First-principles data

Within PET-OMat-S (machine-learned potential), tetragonal tantalum telluride TaTe₄ in P4/mcc, tetragonal is found to have a volume of the conventional unit cell (Z = 2) of 299.6 Å³.
Within r2SCAN meta-GGA, Y6Sn2ON in Fm-3m is found to have a volume of the conventional unit cell (Z = 4) of 870.0 Å³ and a volume per atom of 21.75 Å³.
Within PET-OMat-S (machine-learned potential), Co5AgAl6 in Cmmm is found to have a unit-cell volume (Z = 2) of 297.7 Å³ and a volume per atom of 12.40 Å³.
Within r2SCAN meta-GGA, triclinic scandium aluminum titanium oxide ScAlTiO₅ in P1̄, triclinic is found to have a cell volume V of 166.2 Å³ and a number of atoms in the cell of 16.
Within DFT (PBEsol), trigonal barium nickel fluoride Ba₂NiF₆ in P3̄m1, trigonal is found to have a cell volume of 125.9 Å³ and a number of atoms in the cell of 9.
Sn2HfTiO6 in P4/mmm was studied in DFT (PBEsol), where its conventional cell volume equals 128.5 Å³ and its number of atoms in the cell equals 10.
orthorhombic Mg-Ir-Li-Zn compound MgIrLiZn in F222, orthorhombic was studied in r2SCAN meta-GGA, where its cell volume (16 atoms) equals 226.8 Å³.
Within r2SCAN meta-GGA, CuAu3Ga4Al4 in P-43m is found to have a unit cell volume of 210.7 Å³ and a number of atoms in the cell of 12.
trigonal ordered Hg₀.₅Zn₀.₅S₀.₅Se₀.₅ in P3m1, trigonal was studied in WC, where its conventional cell volume equals 98.15 Å³, its number of atoms in the cell equals 4 and its volume per atom equals 24.54 Å³.
Tl4TeCl2 in I-42d was studied in r2SCAN+rVV10, where its volume of the conventional unit cell equals 884.0 Å³ and its number of atoms in the cell equals 28.
monoclinic cesium lanthanum telluride CsLa₅Te₈ in C2/m, monoclinic was studied in r2SCAN+rVV10, where its volume of the unit cell (28 atoms) equals 1182 Å³.
Within DFT-LDA, trigonal Nb₅MoC₃N₃ in P3m1, trigonal is found to have a unit cell volume of 124.3 Å³, a number of atoms in the cell of 12 and a volume per atom of 10.36 Å³.
Within DFT (PBEsol), monoclinic rubidium lithium thorium oxide Rb₂Li₂ThO₄ in C2/m, monoclinic is found to have a cell volume V of 285.4 Å³ and a number of atoms in the cell of 18.
monoclinic silver copper gold iodide AgCuAuI₄ in C2, monoclinic was studied in DFT (PBEsol), where its cell volume V (14 atoms) equals 440.0 Å³ and its volume per atom equals 31.43 Å³.
monoclinic lithium calcium aluminum nitride LiCa₄Al₃N₆ in C2, monoclinic was studied in r2SCAN meta-GGA, where its cell volume (Z = 2) equals 362.3 Å³.
Within r2SCAN+D3(BJ), rhombohedral gallium sulfide GaS in R3̄m, rhombohedral is found to have a conventional cell volume (hexagonal axes) of 260.5 Å³, a number of formula units Z of 6 and a volume per atom of 21.71 Å³.
Within r2SCAN meta-GGA, orthorhombic Ca-Zn-Ga compound Ca₃Zn₃Ga₂ in Cmcm, orthorhombic is found to have a cell volume of 706.6 Å³, a number of formula units Z of 4 and a volume per atom of 22.08 Å³.
Within rVV10, rhombohedral cadmium chloride CdCl₂ in R3̄m, rhombohedral is found to have a unit cell volume (hexagonal axes, 9 atoms) of 227.3 Å³.
Within r2SCAN meta-GGA, monoclinic Au-Ag-Zn compound Au₆Ag₂Zn₃ in C2/m, monoclinic is found to have a cell volume of 363.2 Å³ and a number of atoms in the cell of 22.
Ge3Sb2Se3Te3 in R3m was studied in rev-vdW-DF2, where its volume of the unit cell (hexagonal axes, Z = 3) equals 900.0 Å³ and its volume per atom equals 27.27 Å³.
cubic BN in F4̄3m, cubic was studied in r2SCAN meta-GGA, where its conventional cell volume equals 47.05 Å³ and its number of atoms in the cell equals 8.
P2O3 in Fd-3m was studied in r2SCAN+D3(BJ), where its unit cell volume (Z = 16) equals 1316 Å³ and its volume per atom equals 16.45 Å³.
Within r2SCAN meta-GGA, tetragonal lanthanum nickel gallium carbide La₂NiGaC in P4/mmm, tetragonal is found to have a unit cell volume (5 atoms) of 106.8 Å³.
monoclinic ordered TiMoSe₃.₅Te₀.₅ in Pm, monoclinic was studied in r2SCAN+rVV10, where its unit cell volume equals 261.9 Å³ and its number of atoms in the cell equals 12.